DFT results

crystal & space group & method & result \\
\hline
CaCuO2 & P4/mmm & PBEsol+D4 & cell volume V 45.21 Å³; number of atoms in the cell 4 \\
Cd2SiTe4 & Pc & r²SCAN+rVV10 & cell volume V (Z = 2) 453.5 Å³ \\